First-principles data

1. Be(HCO2)2 in I-42d: PBE calculated smallest direct gap 5.40 eV
2. Th3P4-type Zr3N4: HSE06 calculated smallest direct gap 1.56 eV; vs measured: band gap 1.6 eV (cubic Th3P4 type, direct; spectroscopy combined with theory, soft X-ray spectroscopy)